First-principles data

YbBeF4 (P21/c) / DFT-r2SCAN / mean Bader basin volume (Yb): 14.5 Å³ / mean Bader basin volume (Be): 1.3 Å³ / mean Bader basin volume (F): 13.6 Å³